When monoclinic Ca3H2CO4 (C2) is calculated with r2SCAN, the EST(h⁺) is 0.57 eV and the depth of the in-gap state of the self-trapped hole is 1.66 eV. When trigonal TlBe2F5 (thallium beryllium fluoride) (P321) is calculated with r2SCAN, the EST(h⁺) is 1.76 eV and the depth of the in-gap state of the self-trapped hole is 3.89 eV.